First-principles data

Task: estimate the PET-OMAD-S (machine-learned potential) result for rhombohedral MgZnO₂ [No. 166] (+1.6% [11̄00] uniaxial strain, lateral dimensions fixed).
Answer: energy relative to the unstrained cell 2.336 meV/atom and uniaxial stress, positive in tension 4.705 GPa

Q: What does DFT-PBE give for rhombohedral MgZnSe₂ [No. 166] (-1% equibiaxial strain in (0001))?
A: The energy relative to the unstrained cell is 1.874 meV/atom and the mean in-plane stress, positive in tension is -1.427 GPa.

Q: What does PBEsol+D3(BJ) give for wurtzite SiC ((0001) biaxial strain, ε∥ = +3%, ε⊥ = 0)?
A: The energy relative to the unstrained cell is 33.90 meV/atom and the mean in-plane stress, positive in tension is 16.48 GPa.

Q: What does Stillinger-Weber (force field) give for a two-dimensional crystal of MoSe₂ (ε_biax = +0.75% in plane)?
A: The energy relative to the unstrained cell is 1.478 meV/atom and the mean in-plane stress, positive in tension is 0.982 N/m.

Task: estimate the PBEsol+D3(BJ) result for zinc-blende BN (-0.5% equibiaxial strain in (001)).
Answer: energy relative to the unstrained cell 0.797 meV/atom and mean in-plane stress, positive in tension -4.485 GPa